DFT results

Cs2CdO2 (Pbcn, no. 60); r2SCAN; net magnetization: 0.00 μ_B/atom
YF3 (Pmmn); r2SCAN; net magnetization: 0.00 μ_B/atom
LaNiSnGe2 (I4mm, no. 107); r2SCAN; net magnetization: 0.00 μ_B/atom
LiFe3N (Pm-3m, no. 221); r2SCAN; net magnetization: 1.59 μ_B/atom
Li4FeNiSi6 (P-3m1, no. 164); r2SCAN; net magnetization: 0.00 μ_B/atom
YCu4In (F-43m, no. 216); r2SCAN; net magnetization: 0.00 μ_B/atom
NaSiBO4 (I-4, no. 82); PBEsol; net magnetization: 0.00 μ_B/atom
VCrSi4 (Cmmm, no. 65); r2SCAN (remark: the magnetic order is undecided); net magnetization: 0.09 μ_B/atom